{"formula": "HfPdAu", "sg": "No. 65", "xc": "DFT (r2SCAN)", "wavelength at the reflectance minimum [nm]": 700, "reflectance R(λ_dip) [%]": 34}
{"formula": "SrScSb", "sg": "No. 129", "xc": "r²SCAN+rVV10", "wavelength at the reflectance minimum [nm]": 620, "reflectance R(λ_dip) [%]": 25}
{"formula": "MgZrSb2", "sg": "No. 164", "xc": "r²SCAN+rVV10", "wavelength at the reflectance minimum [nm]": 530, "reflectance R(λ_dip) [%]": 37}
{"formula": "Mg6Ag5Au", "sg": "Cmmm", "xc": "DFT (r2SCAN)", "wavelength at the reflectance minimum [nm]": 660, "reflectance R(λ_dip) [%]": 71}